DFT results

When orthorhombic GeS is calculated with HSE06, the assured density-of-states mass of the holes in HSE06 is 1.17 mₑ, the hole mass in the lightest direction within the layers in HSE06 is 1.38 mₑ and the ratio of the heaviest to the lightest hole mass within the layers in HSE06 is 1.3.

When the Cd4ZnTe5(11-23) surface (R3m) is calculated with r2SCAN+rVV10, the surface energy is 0.4 J/m2.

We ran r2SCAN+U on SrMgMn(PO4)2 (P-1) and found that its net magnetic moment is 0.0 μB/atom.

We ran r²SCAN on Sr3Zn8In3 (Immm) and found that its shear modulus is 27.4 GPa, its Young's modulus is 69.5 GPa, its Poisson ratio is 0.27, its density is 6.11 g/cm³, its hydrostatic bulk modulus is 50.0 GPa and its universal anisotropy index is 0.85.